| Compound | Space group | Method | Result |
|---|---|---|---|
| Th2O3Br2 | R-3m | r²SCAN | unit cell volume (hexagonal axes, 21 atoms) 438.5 Å³ |
| Pd3YS4 | Pm-3n | r²SCAN | cell volume V (16 atoms) 297.0 Å³; volume per atom 18.56 Å³ |
| In2CdBa3 | P-3m1 | GGA-PBE | unit cell volume 233.5 Å³; number of formula units Z 1 |
| UNa3Sb3Se8 | R-3m | r²SCAN+rVV10 | cell volume V (hexagonal axes, Z = 3) 1220 Å³ |
| LaBa2AsO6 | Fm-3m | PET-OMat-S (machine-learned potential) | unit cell volume 613.0 Å³; number of atoms in the cell 40 |
| SnTiHf2S8 | C2/m | rVV10 | cell volume 537.4 Å³; number of formula units Z 2 |
| anatase TiO2 | I4_1/amd | WC | unit cell volume (12 atoms) 136.7 Å³ |
| Sn2HfO6 | Pmma | r²SCAN | conventional cell volume 441.4 Å³; number of formula units Z 4 |
| AlInSc2N4 | Pmmm | GGA-PBEsol | volume of the conventional unit cell 87.11 Å³; number of formula units Z 1 |
| NbTaSb2 | Imm2 | PET-MAD-S 1.6 (machine-learned potential) | unit cell volume 171.1 Å³; number of atoms in the cell 8 |
| HgCdSe2 | R3m | Stillinger-Weber (force field) | volume of the unit cell (hexagonal axes) 669.9 Å³; number of formula units Z 6 |
| AlGa3PAs3 | Amm2 | HSE | volume of the unit cell 356.6 Å³; number of formula units Z 2 |
| Sn2Ga3CuCa3 | P-62m | r²SCAN | unit cell volume (9 atoms) 203.6 Å³ |
| Mo5Nb3 | Cmmm | GGA-PBEsol | volume of the conventional unit cell 257.0 Å³; number of formula units Z 2; volume per atom 16.06 Å³ |
| GaAlN2 | R3m | RPBE | unit cell volume (hexagonal axes) 137.3 Å³; number of atoms in the cell 12 |
| InAg2RhLa4 | R-3m | r²SCAN | volume of the conventional unit cell (hexagonal axes, Z = 3) 649.7 Å³; volume per atom 27.07 Å³ |